{"compound": "Ruddlesden–Popper potassium tetrafluoronickelate(II)", "method": "r2SCAN", "unit cell volume [Å³]": 205.6, "number of atoms in the cell": 14}
{"compound": "Br4 Cd1 K2", "space_group": "C2/m, no. 12", "method": "HSE06", "unit cell volume (Z = 2) [Å³]": 466.4}
{"compound": "Pd3Al", "space_group": "I4/mcm", "method": "r2SCAN", "unit-cell volume [Å³]": 232.9, "number of atoms in the cell": 16}
{"compound": "Be1 Si1 Zr1", "space_group": "P-6m2, no. 187", "method": "r2SCAN", "volume of the unit cell (3 atoms) [Å³]": 43.62}
{"compound": "corundum-type titanium(III) oxide", "space_group": "R-3c, no. 167", "method": "MACE-MPA-0 (a learned potential that was trained on PBE), at its own relaxed structure and not DFT's", "conventional cell volume (hexagonal axes, 30 atoms) [Å³]": 316.8, "volume per atom [Å³]": 10.56}
{"compound": "Be2 Sb2 Sr1", "space_group": "P-3m1, no. 164", "method": "r2SCAN", "unit cell volume (5 atoms) [Å³]": 119.0}
{"compound": "CsAgO", "space_group": "I4/mmm", "method": "r2SCAN", "cell volume [Å³]": 651.8, "number of atoms in the cell": 24}
{"compound": "blossite (copper pyrovanadate)", "method": "r2SCAN", "cell volume V [Å³]": 1124, "number of atoms in the cell": 88}
{"compound": "Sr2Ga2TaNbO10", "space_group": "P-1", "method": "SevenNet-0 (machine-learned potential)", "unit cell volume [Å³]": 226.6, "number of atoms in the cell": 16}
{"compound": "alpha-LiMgP", "method": "PBEsol", "volume of the unit cell (12 atoms) [Å³]": 212.6}
{"compound": "monoclinic lanthanum tantalate", "method": "r2SCAN", "unit-cell volume [Å³]": 327.8, "number of formula units Z": 4, "volume per atom [Å³]": 13.66}
{"compound": "Be1 W1", "space_group": "Pm-3m, no. 221", "method": "PBE", "unit-cell volume (2 atoms) [Å³]": 24.22}